DFT results

r²SCAN gives Tb4RhIn (No. 216) a minimum Tb–Rh interatomic distance of 2.82 Å, a dNN(In–In) of 3.18 Å and a minimum Tb–In interatomic distance of 3.25 Å.